At the HSE level, Sr2HfZrO6 [Pm] shows a volume of 18.6 Å³ per atom.
According to r²SCAN, Ca$_3$AlAs$_3$ (calcium aluminum arsenide) [#62] has an energy of formation of -1.27 eV per atom.
At the HSE level, Ga2RuIr [Fm-3m] (remark: doubtful) shows a mean Fermi velocity of 11.86 10⁵ m/s.
At the DD-RSH-CAM level, an O vacancy (V$_{O}$) in K$_4$B$_{10}$O$_{15}$(OH)$_4$ [#15] (Wyckoff position 8f (0.02, 0.21, 0.63)) (remark: further charges may be stable) shows a transition level above valence band (+2/0) of 6.26 eV and a transition level below conduction band (+2/0) of 3.76 eV.
At the r2SCAN+rVV10 level, Cd2Sn2SbP3 [C2] (at 600 K) shows a lattice thermal conductivity of 3.6 W/(m K), an isotopically pure lattice thermal conductivity of 3.6 W/(m K), a lattice thermal conductivity in 100 nm grains of 1.9 W/(m K), a lattice thermal diffusivity of 2.4 mm²/s, an isochoric heat capacity of 1.49 MJ/(m³ K) and a heat capacity weighted anharmonic linewidth percent of frequency of 2.2.
At the r2SCAN+U level, RbTl2CeCl6 [P21/c] shows a volume of 34.4 Å³ per atom.
At the r2SCAN+SOC level, Zn8Pb [I4/mmm] shows a density of states within about 0.2 eV of the Fermi level of 0.264 states/eV per atom.
According to r²SCAN, NaBaSc(BO$_3$)$_2$ [#148] has an electrons per atom (filled shells, Ba 5p) of 5.9, a band centre from the valence band top (filled shells, Ba 5p) of -10.56 eV, an electrons per atom (filled shells, Sc 3d) of 1.2, a band centre from the valence band top (filled shells, Sc 3d) of -3.32 eV, an electrons per atom (filled shells, B 2p) of 1.1 and a band centre from the valence band top (filled shells, B 2p) of -4.32 eV.